With r²SCAN+rVV10, we obtain for MgAl3Te4I in P3m1 a volume of the unit cell of 284.4 Å³, a number of formula units Z of 1 and a volume per atom of 31.60 Å³. With r²SCAN+rVV10, we obtain for Sn(OH)2 in C2/c a volume of the unit cell (20 atoms) of 228.6 Å³. With DFT-r2SCAN, we obtain for Sc2GeSe5 in P-1 a volume of the unit cell (Z = 4) of 834.9 Å³. Calculations on CuGa5S8 (copper gallium sulfide) in P-42m with r²SCAN+rVV10 yield a volume of the unit cell of 283.4 Å³ and a number of formula units Z of 1. Calculations on LaSnSbO6 in P-31c with DFT-r2SCAN yield a volume of the unit cell of 257.4 Å³, a number of atoms in the cell of 18 and a volume per atom of 14.30 Å³. With MEAM (force field), we obtain for B2 CoAl in Pm-3m a volume of the unit cell (2 atoms) of 23.37 Å³. Calculations on BaCaHf2O6 (barium calcium hafnium oxide) in Pm with DFT-PBEsol yield a volume of the unit cell of 140.9 Å³ and a number of formula units Z of 1. With DFT-HSE06, we obtain for LiCa5Cd5Sn intermetallic in Imm2 a volume of the unit cell (Z = 2) of 649.9 Å³. Calculations on Mn5Ga2Ge (manganese gallium germanide) in I4/mmm with DFT-r2SCAN yield a volume of the unit cell (Z = 2) of 224.5 Å³ and a volume per atom of 14.03 Å³. With DFT-r2SCAN, we obtain for Ta3Co intermetallic in Pm-3n a volume of the unit cell (Z = 2) of 129.3 Å³ and a volume per atom of 16.16 Å³. With SevenNet-0 (machine-learned potential), we obtain for Sn3GeO8 in Immm a volume of the unit cell of 285.1 Å³ and a number of formula units Z of 2. With DFT (LDA), we obtain for Ba2SrBi2 intermetallic in P-3m1 a volume of the unit cell of 208.5 Å³ and a number of atoms in the cell of 5. With SevenNet-l3i5 (machine-learned potential), we obtain for KRb3Ni2O4 in Amm2 a volume of the unit cell of 457.2 Å³ and a number of formula units Z of 2. With MS2, we obtain for Y3CuAl3Ge2 (yttrium copper aluminum germanide) in P-62m a volume of the unit cell of 174.9 Å³ and a number of atoms in the cell of 9. With DFT-HSE06, we obtain for Ba2B3S6Br in P-6 a volume of the unit cell of 697.0 Å³, a number of atoms in the cell of 24 and a volume per atom of 29.04 Å³. Calculations on Ra2LaPaO6 in P21/c with DFT-r2SCAN yield a volume of the unit cell of 370.0 Å³ and a number of formula units Z of 2. With DFT-r2SCAN, we obtain for Hf2Os4SnGe (hafnium osmium tin germanide) in R-3m a volume of the unit cell (hexagonal axes) of 384.7 Å³ and a number of formula units Z of 3. With revPBE+D3(BJ), we obtain for KCaCO3F in P-6m2 a volume of the unit cell of 102.8 Å³ and a number of atoms in the cell of 7. With r²SCAN+U+rVV10, we obtain for CaLaFeWO6 in P1 a volume of the unit cell of 247.2 Å³ and a number of formula units Z of 2. With DFT-PBEsol, we obtain for MnTe in P63/mmc (remark: not the ground state; doubtful) a volume of the unit cell of 80.48 Å³ and a number of atoms in the cell of 4. Calculations on ordered Cs0.2Rb0.8Br in Cmcm with r²SCAN+rVV10 yield a volume of the unit cell (40 atoms) of 1712 Å³ and a volume per atom of 42.80 Å³. With DFT-r2SCAN, we obtain for Li2Se (dilithium selenide) in I4_1md a volume of the unit cell of 668.9 Å³ and a number of atoms in the cell of 36. Calculations on ScVC2 in P-6m2 with DFT-r2SCAN yield a volume of the unit cell of 42.60 Å³ and a number of formula units Z of 1. Calculations on CuPd2PtO6 in Cmmm with r²SCAN+U yield a volume of the unit cell (Z = 2) of 220.6 Å³. Calculations on ScRh2In intermetallic in Fm-3m with DFT-r2SCAN yield a volume of the unit cell (Z = 4) of 261.1 Å³. Calculations on BaCuGe (barium copper germanide) in P-6m2 with DFT-PBEsol yield a volume of the unit cell of 74.98 Å³, a number of formula units Z of 1 and a volume per atom of 24.99 Å³. Calculations on ZrTi2Pd5 intermetallic in P4/mmm with EAM (force field) (remark: doubtful: it relaxed to a cell whose proportions differ from the given one's by over 8%) yield a volume of the unit cell of 135.9 Å³ and a number of atoms in the cell of 8. Calculations on chalcopyrite BeSiAs2 in I-42d with DFT-HSE06 yield a volume of the unit cell (16 atoms) of 301.8 Å³. Calculations on Pb4Se3Te in C2/m with DFT (LDA) yield a volume of the unit cell of 451.9 Å³ and a number of formula units Z of 2. With DFT-HSE06, we obtain for Na3TaSe4 in I-42m a volume of the unit cell (16 atoms) of 520.9 Å³. With DFT-r2SCAN, we obtain for Au2In3Ga intermetallic in P-4m2 a volume of the unit cell of 135.5 Å³ and a number of formula units Z of 1. Calculations on PbSn5Se6 in C2/m with HISS yield a volume of the unit cell of 653.2 Å³ and a number of atoms in the cell of 24.